Computed values

Task: estimate the HISS result for Pd2Au2Zn in I4/mmm.
Answer: lowest ω_opt(Γ) (< 0 if imaginary) 71.56 cm-1

Q: What does r2SCAN+rVV10 give for amorphous Ge–Te (14.3 at.% Ge and 85.7 at.% Te) (remark: a learned potential made the glass; this method failed its lab check; its conductivities tend to be low)?
A: The kAF (T = 100 K) is 0.125 W/mK, the kAF (T = 150 K) is 0.128 W/mK, the kAF (T = 200 K) is 0.130 W/mK, the kAF (T = 250 K) is 0.130 W/mK, the kAF (T = 400 K) is 0.131 W/mK and the kAF (T = 500 K) is 0.131 W/mK.

Q: What does optB88-vdW give for monoclinic ordered Hf0.5Ti0.5Te2 in P2/m (remark: without LO-TO splitting)?
A: The highest-frequency Γ mode without LO–TO splitting is 226 cm-1.

Q: What does r2SCAN+U give for RbCoTeO6 in P312?
A: The average QTAIM atomic volume of Rb is 27.0 Å³, the average QTAIM atomic volume of Co is 6.5 Å³, the average QTAIM atomic volume of Te is 8.8 Å³ and the average QTAIM atomic volume of O is 15.1 Å³.